Simulation summary

Zr5N7 (C2/m, #12)
functional: DFT-r2SCAN
volume of the unit cell: 291.8 Å³
number of atoms in the cell: 24
volume per atom: 12.16 Å³

epsilon-Ti2N (P4_2/mnm, #136)
functional: DFT-r2SCAN
unit cell volume: 73.62 Å³
number of formula units Z: 2
volume per atom: 12.27 Å³

Ca5Ag2Ga (I4/mcm, #140)
functional: DFT-r2SCAN
volume of the unit cell (32 atoms): 935.4 Å³

BeMg3Se2Te2 (Pmm2, #25)
functional: r2SCAN+rVV10
volume of the unit cell (Z = 1): 215.0 Å³

Heusler Pd2TiIn
functional: AM05
unit cell volume (16 atoms): 256.6 Å³
volume per atom: 16.04 Å³

ScMn4B4 (P4_2/n, #86)
functional: DFT-r2SCAN
unit-cell volume: 185.2 Å³
number of atoms in the cell: 18

Sr2BiNbO6 (Pmm2, #25)
functional: TPSS
conventional cell volume (Z = 1): 172.6 Å³

NaSbTe2 (P4mm, #99)
functional: DFT-HSE06
unit cell volume (Z = 1): 128.6 Å³
volume per atom: 32.15 Å³

In2GaAlSe6 (R3, #146)
functional: DFT-PBEsol
unit-cell volume (hexagonal axes): 693.6 Å³
number of formula units Z: 3

RhZnBi4 (P4/mmm)
functional: DFT-PBEsol
cell volume V: 155.8 Å³
number of formula units Z: 1

Ag2Cu4Au3Sn3 (P3m1, #156)
functional: PET-OMat-S (machine-learned potential)
unit cell volume: 212.8 Å³
number of formula units Z: 1

β′-MgAg
functional: r2SCAN+rVV10
cell volume (Z = 1): 35.49 Å³

C16H4Cl4N4 (P-1)
functional: PET-OMAD-S+D3(BJ) (machine-learned potential)
remark: doubtful: it relaxed to a cell whose proportions differ from the given one's by over 8%
volume of the conventional unit cell: 343.4 Å³
number of atoms in the cell: 28

rock-salt KI
functional: PET-OMAD-S (machine-learned potential)
volume of the conventional unit cell (8 atoms): 343.9 Å³
volume per atom: 42.99 Å³

Sc4Cu3 (R-3m, #166)
functional: r2SCAN+SOC
conventional cell volume (hexagonal axes): 392.7 Å³
number of atoms in the cell: 21
volume per atom: 18.70 Å³

FeB (Pnma, #62)
functional: DFT-PBEsol
conventional cell volume: 61.68 Å³
number of formula units Z: 4

K2TeO3 (P-3, #147)
functional: DFT-r2SCAN
unit cell volume: 241.1 Å³
number of atoms in the cell: 12

In5P2As2Sb (Cm, #8)
functional: DFT-r2SCAN
volume of the unit cell: 571.0 Å³
number of formula units Z: 2
volume per atom: 28.55 Å³

HfAu5Al4 (P4/mmm, #123)
functional: HISS
volume of the conventional unit cell: 166.6 Å³
number of formula units Z: 1

V4FeGaC2 (P-6m2, #187)
functional: DFT-r2SCAN
cell volume: 92.00 Å³
number of formula units Z: 1

InGaTe3 (Cmc21)
functional: r2SCAN+D3(BJ)-ATM
unit cell volume: 648.8 Å³
number of formula units Z: 4

10H-PbI2
functional: r2SCAN+rVV10
conventional cell volume: 635.5 Å³
number of atoms in the cell: 15
volume per atom: 42.37 Å³

SnSSe (P3m1, #156)
functional: r2SCAN+D3(BJ)
volume of the unit cell (15 atoms): 369.0 Å³

chalcopyrite CuBS2
functional: PET-OMAD-S (machine-learned potential)
unit-cell volume (16 atoms): 220.0 Å³

LaPbAlSnO6 (F-43m)
functional: DFT-r2SCAN
volume of the conventional unit cell: 485.7 Å³
number of formula units Z: 4
volume per atom: 12.14 Å³

CaTeO3 (Pnma, #62)
functional: r2SCAN+rVV10
unit cell volume (Z = 4): 296.6 Å³

TiNb4 (Fmmm, #69)
functional: DFT-r2SCAN
unit cell volume: 356.1 Å³
number of atoms in the cell: 20
volume per atom: 17.80 Å³

ScTiWReC4 (P3m1)
functional: DFT-r2SCAN
unit cell volume (8 atoms): 83.52 Å³

NaNbS2 (P63/mmc)
functional: DFT-PBE
volume of the unit cell: 144.3 Å³
number of formula units Z: 2

CsCl-type CsH (Pm-3m, #221)
functional: DFT-PBE
cell volume V: 57.07 Å³
number of atoms in the cell: 2
volume per atom: 28.53 Å³

Nb5In3 (Cmmm, #65)
functional: DFT-r2SCAN
conventional cell volume: 305.7 Å³
number of atoms in the cell: 16

MnRuPtGa (R3m, #160)
functional: DFT-PBEsol
unit-cell volume (hexagonal axes, 12 atoms): 164.0 Å³
volume per atom: 13.67 Å³